First-principles data

Crystal; Symmetry; Theory; Real part of the dielectric constant at a wavelength of 633 nm; ε″(633 nm)
Mg4NiRh; I422; r²SCAN; -4.0; 12
Pt2SnBi2; P21/m; r²SCAN+rVV10; -6.7; 24
C15 SrIr2; -; r²SCAN; -14; 37
Pd4SnSb; C2/m; r²SCAN; -4.7; 16
Hf2 Mg1 N6 Ti3; No. 12; r²SCAN; -5.4; 5.6
Mo1 Sb4 Zr1; No. 8; r²SCAN; 14; 24
cubic Laves phase YbFe2; Fd-3m; r²SCAN; -1.1; 21
As2 Ba1 Na1; No. 62; r²SCAN+rVV10; 5.7; 2.6
Ca1 In4 Pd2 Y1; No. 38; r²SCAN; -3.7; 19
La8Cu2Al; C2/m; r²SCAN; -12; 24
Ca2 P2 Pt1 Rh1; No. 26; r²SCAN; 6.0; 14
Au2 Ca2 In3 Mg1; No. 8; r²SCAN; -0.01; 23
simple cubic Bi; No. 221; r²SCAN+rVV10; -34; 2.0
Ag1 Mn1 O1 Se1; No. 129; r²SCAN; 3.4; 0.33
Ba1 Ge1 Pt3 Si1; No. 63; r²SCAN; 3.6; 11
Ca2Ir2GaGe3; Cm; r²SCAN; -0.36; 14
In1 Rh3 Se2 Sn1; No. 166; r²SCAN; 0.09; 17
Au3 Ca2 Ga5; No. 72; r²SCAN; -8.2; 15
Ba1 Ga1 Mg1 Pd1; No. 160; r²SCAN; -7.5; 8.4
In1 Pd2 Y3; No. 123; r²SCAN; 0.33; 14
C2 N1 Ta4; No. 166; r²SCAN; 4.9; 22
Cu3 La2 Ni1 Si4; No. 115; r²SCAN; 0.83; 15
Ba6ON2F3; C2/m; r²SCAN; 3.5; 0.78
Ta6C3N; R3; r²SCAN; 4.3; 23
InSn2Bi; Fm-3m; r²SCAN+rVV10; -26; 27
Ru6 Si5 Ti1; No. 65; r²SCAN; 15; 13
Al2 Si4 Ta3; No. 5; r²SCAN; 9.7; 17
Chevrel phase LiMo6Se8; -; r²SCAN; 17; 8.3
Pd4Ge; Cmmm; r²SCAN; -3.5; 18
Ge6 Mo2 Nb1; No. 21; r²SCAN; 18; 32
Rh1 Zr1; No. 63; r²SCAN; 0.88; 21
As1 La1 Te1 Y1; No. 160; r²SCAN+rVV10; 6.8; 2.0